[SevenNet-0+D3(BJ) (machine-learned potential)] CsIBr6 (P-1), started as P1: E − E(P-1) = 0.00 meV atom⁻¹